First-principles data

* MgPd4Zn2Sn (P4/mmm): r2SCAN absorptive part of the interband relative permittivity at 0.5 eV 64, absorptive part of the interband relative permittivity at 0.75 eV 34, absorptive part of the interband relative permittivity at 1 eV 14, absorptive part of the interband relative permittivity at 1.25 eV 6.2, absorptive part of the interband relative permittivity at 1.5 eV 3.9, absorptive part of the interband relative permittivity at 2 eV 4.4
* Y₆BiAs₂P₃ (C2/m, #12): r2SCAN absorptive part of the interband relative permittivity at 3 eV 9.2, absorptive part of the interband relative permittivity at 5 eV 8.8
* Mg₄HfPt₁₅ (P4/mmm, #123): r2SCAN absorptive part of the interband relative permittivity at 3 eV 16, absorptive part of the interband relative permittivity at 5 eV 6.7
* BaMg2Zn4Al (R-3m): r2SCAN absorptive part of the interband relative permittivity at 3 eV 12, absorptive part of the interband relative permittivity at 5 eV 2.3
* Cs₄RbCa₃Br₁₂ (Im3̄m, #229): r²SCAN+rVV10 absorptive part of the interband relative permittivity at 3 eV 0.00, absorptive part of the interband relative permittivity at 5 eV 0.00
* Mg₂IrAu (I4/mmm, #139): r2SCAN absorptive part of the interband relative permittivity at 0.5 eV 19, absorptive part of the interband relative permittivity at 0.75 eV 28, absorptive part of the interband relative permittivity at 1 eV 23, absorptive part of the interband relative permittivity at 1.25 eV 28, absorptive part of the interband relative permittivity at 1.5 eV 25, absorptive part of the interband relative permittivity at 2 eV 18
* Ba₂Pd₄GaGe₃ (P4̄m2, #115): r2SCAN absorptive part of the interband relative permittivity at 0.5 eV 83, absorptive part of the interband relative permittivity at 0.75 eV 53, absorptive part of the interband relative permittivity at 1 eV 34, absorptive part of the interband relative permittivity at 1.25 eV 25, absorptive part of the interband relative permittivity at 1.5 eV 22, absorptive part of the interband relative permittivity at 2 eV 11
* Pd₃Pt₂In₄ (C2/m, #12): r2SCAN absorptive part of the interband relative permittivity at 0.5 eV 55, absorptive part of the interband relative permittivity at 0.75 eV 28, absorptive part of the interband relative permittivity at 1 eV 22, absorptive part of the interband relative permittivity at 1.25 eV 19, absorptive part of the interband relative permittivity at 1.5 eV 14, absorptive part of the interband relative permittivity at 2 eV 8.9
* CoPdGe₄ (R3̄m, #166): r2SCAN absorptive part of the interband relative permittivity at 0.5 eV 63, absorptive part of the interband relative permittivity at 0.75 eV 35, absorptive part of the interband relative permittivity at 1 eV 31, absorptive part of the interband relative permittivity at 1.25 eV 30, absorptive part of the interband relative permittivity at 1.5 eV 28, absorptive part of the interband relative permittivity at 2 eV 18
* MgAg₆Ga₈ (R3̄, #148): r2SCAN absorptive part of the interband relative permittivity at 0.5 eV 144, absorptive part of the interband relative permittivity at 0.75 eV 82, absorptive part of the interband relative permittivity at 1 eV 67, absorptive part of the interband relative permittivity at 1.25 eV 46, absorptive part of the interband relative permittivity at 1.5 eV 37, absorptive part of the interband relative permittivity at 2 eV 27
* Sc5Mg2Rh2Ga (P4/mbm): r2SCAN absorptive part of the interband relative permittivity at 0.5 eV 81, absorptive part of the interband relative permittivity at 0.75 eV 55, absorptive part of the interband relative permittivity at 1 eV 30, absorptive part of the interband relative permittivity at 1.25 eV 21, absorptive part of the interband relative permittivity at 1.5 eV 17, absorptive part of the interband relative permittivity at 2 eV 15
* Sr4RhAg3 (Pmm2): r2SCAN absorptive part of the interband relative permittivity at 0.5 eV 45, absorptive part of the interband relative permittivity at 0.75 eV 29, absorptive part of the interband relative permittivity at 1 eV 21, absorptive part of the interband relative permittivity at 1.25 eV 18, absorptive part of the interband relative permittivity at 1.5 eV 16, absorptive part of the interband relative permittivity at 2 eV 14